First-principles data

[r2SCAN+rVV10] Ba2Mg4Mn2Rh3Pd4 (space group Cm): volumetric mass density = 6.60 g/cc, decomposition energy (negative if stable) = 60 meV atom⁻¹, E_coh = 4.09 eV atom⁻¹, electronic density of states at the Fermi level N(E_F) = 0.46 per eV per atom
[DFT-r2SCAN] Ca4PI5 (space group C2/m): volumetric mass density = 3.79 g/cc, decomposition energy (negative if stable) = 10 meV atom⁻¹, E_coh = 3.58 eV atom⁻¹
[r2SCAN+rVV10] amorphous silicon aluminum germanium zinc oxide (Al/(Si+Al+Ge+Zn) = 0.21, Ge/(Si+Al+Ge+Zn) = 0.15, Zn/(Si+Al+Ge+Zn) = 0.15) (remark: a learned potential made the glass): gravimetric density = 2.801 g/cc, Young's modulus = 59.266 GPa, average cation coordination number = 4.036, average bond length d_avg = 1.727 Å, energy of formation = -2.625 eV atom⁻¹
[DFT-r2SCAN] CdMg4SeTe4 (space group Imm2): volumetric mass density = 4.074 g/cc, mean nearest-neighbour (NN) spacing = 2.718 Å, unit-cell edge length a = 4.524 Å, b-axis length = 22.61 Å, c = 6.369 Å, average distance from the Mg site to its 4 nearest neighbors = 2.766 Å
[r2SCAN+rVV10] PtGe64 (space group R-3m): volumetric mass density = 5.49 g/cc, decomposition energy (negative if stable) = 41 meV atom⁻¹, E_coh = 4.07 eV atom⁻¹
[r2SCAN+rVV10] a-Ge-Te-As (39 at.% Te and 13 at.% As, balance Ge) (remark: a learned potential made the glass): specific mass = 5.42 g/cc
[DFT-r2SCAN] FeZn15 (space group P-6m2): volumetric mass density = 7.77 g/cc
[DFT-r2SCAN] SnBi2Sb2 (space group P-3m1): volumetric mass density = 7.85 g/cc, decomposition energy (negative if stable) = 26 meV atom⁻¹, E_coh = 2.57 eV atom⁻¹, electronic density of states at the Fermi level N(E_F) = 0.15 per eV per atom
[DFT-r2SCAN] SiGeO4 (space group Cmmm): volumetric mass density = 5.332 g/cc, mean nearest-neighbour (NN) spacing = 1.804 Å, unit-cell edge length a = 6.047 Å, b-axis length = 6.112 Å, c = 2.776 Å, average distance from the Si site to its 6 nearest neighbors = 1.794 Å
[DFT-r2SCAN] Mo4PdAu3C2 (space group P-3m1): volumetric mass density = 12.63 g/cc, decomposition energy (negative if stable) = 127 meV atom⁻¹, E_coh = 5.20 eV atom⁻¹, electronic density of states at the Fermi level N(E_F) = 0.68 per eV per atom
[DFT-r2SCAN] Zn3In2N4 (space group P6_3/mmc): volumetric mass density = 6.59 g/cc, decomposition energy (negative if stable) = 63 meV atom⁻¹, E_coh = 3.15 eV atom⁻¹, electronic density of states at the Fermi level N(E_F) = 0.00 per eV per atom
[DFT-HSE06] Zr2N2Po (space group P6_3/mmc): volumetric mass density = 8.11 g/cc, decomposition energy (negative if stable) = 66 meV atom⁻¹
[DFT-PBEsol] CrHf2Ge2TaN8 (space group P222_1): volumetric mass density = 8.95 g/cc, decomposition energy (negative if stable) = 80 meV atom⁻¹, electronic density of states at the Fermi level N(E_F) = 0.12 per eV per atom
[DFT-r2SCAN] ZnAl10O16 (space group R3m): volumetric mass density = 3.92 g/cc, decomposition energy (negative if stable) = 29 meV atom⁻¹, E_coh = 6.24 eV atom⁻¹
[r2SCAN+rVV10] Rb5Ba4Ta4O16 (space group Cmmm): volumetric mass density = 5.93 g/cc, decomposition energy (negative if stable) = 37 meV atom⁻¹, E_coh = 6.05 eV atom⁻¹, electronic density of states at the Fermi level N(E_F) = 0.07 per eV per atom
[DFT-r2SCAN] Rh2FeGa (space group Fm-3m): volumetric mass density = 10.3 g/cc
[r2SCAN+rVV10] La3ZnO (space group Pm-3m): volumetric mass density = 6.62 g/cc, decomposition energy (negative if stable) = 28 meV atom⁻¹, E_coh = 4.79 eV atom⁻¹, electronic density of states at the Fermi level N(E_F) = 0.64 per eV per atom
[r2SCAN+rVV10] Mg(BF4)F (space group C2/c): volumetric mass density = 2.75 g/cc, decomposition energy (negative if stable) = 17 meV atom⁻¹, E_coh = 5.21 eV atom⁻¹
[DFT-r2SCAN] ScCoAl (space group Amm2): volumetric mass density = 4.66 g/cc, decomposition energy (negative if stable) = 30 meV atom⁻¹, E_coh = 4.55 eV atom⁻¹, electronic density of states at the Fermi level N(E_F) = 0.63 per eV per atom
[r2SCAN+rVV10] a-Te-Se-Ge (32 at.% Se and 22 at.% Ge, balance Te) (remark: a learned potential made the glass): specific mass = 4.96 g/cc
[DFT-r2SCAN] La2RuPd (space group Fm-3m): volumetric mass density = 8.607 g/cc, mean nearest-neighbour (NN) spacing = 3.121 Å, unit-cell edge length a = 7.208 Å, average distance from the La site to its 8 nearest neighbors = 3.121 Å
[r2SCAN+rVV10] Yb4As3 (space group I-43d): volumetric mass density = 9.26 g/cc; vs observed: density = 8.977 g/cm³ (anti-Th3P4 type, X-ray diffraction)
[r2SCAN+D3(BJ)] C8H6O2 (space group P2_1/c) (remark: doubtful: the cell may not be fully relaxed): volumetric mass density = 1.402 g/cc, unit-cell edge length a = 7.438 Å, b-axis length = 5.232 Å, c = 8.987 Å
[r2SCAN+rVV10] amorphous Zr72Lu15Si13 oxide (remark: a learned potential made the glass): gravimetric density = 5.651 g/cc, Young's modulus = 122.730 GPa, average cation coordination number = 6.156, average bond length d_avg = 2.107 Å, energy of formation = -3.581 eV atom⁻¹